First-principles data

Task: estimate the PBEsol result for Sn4Si3Ge (Cm).
Answer: cell volume V 436.2 Å³, number of atoms in the cell 16 and volume per atom 27.26 Å³

Task: estimate the r2SCAN+rVV10 result for Cs3Fe4F12 (Cm).
Answer: unit-cell volume (Z = 2) 625.5 Å³

Task: estimate the r2SCAN result for Sr2Pd3Bi (R-3m).
Answer: cell volume (hexagonal axes) 411.5 Å³ and number of atoms in the cell 18

Task: estimate the r2SCAN+rVV10 result for PtSn4S8Se2 (P3m1).
Answer: volume of the conventional unit cell (15 atoms) 342.2 Å³

Task: estimate the PBE result for La5Pt2As (I4/mcm).
Answer: conventional cell volume (Z = 4) 905.0 Å³

Task: estimate the PBEsol result for Ca4GeTeSe4 (I4/m).
Answer: unit cell volume 516.2 Å³, number of formula units Z 2 and volume per atom 25.81 Å³

Task: estimate the r2SCAN+D3(BJ) result for C (I4/mmm).
Answer: cell volume 29.00 Å³ and number of atoms in the cell 4

Task: estimate the r2SCAN+U result for MgCo(CO3)2 (R-3).
Answer: cell volume V (hexagonal axes, Z = 3) 279.6 Å³

Task: estimate the PET-OMAD-S (machine-learned potential) result for Mg2Pd3Sn (P-3m1).
Answer: cell volume 96.77 Å³ and number of formula units Z 1

Q: What does r2SCAN+D3 give for MgF2·5H2O (C2/c)?
A: The cell volume is 623.5 Å³ and the number of formula units Z is 4.

Task: estimate the LDA result for Mg2SnSiN4 (I-4).
Answer: unit cell volume 191.7 Å³, number of formula units Z 2 and volume per atom 11.98 Å³

Q: What does r2SCAN+rVV10 give for 2H-VS2 (P63/mmc)?
A: The unit cell volume is 106.4 Å³ and the number of formula units Z is 2.